Simulation summary

With r2SCAN meta-GGA, we obtain for RbK₃Sb₂O₅ [No. 8] a cell volume V of 481.1 Å³ and a number of atoms in the cell of 22.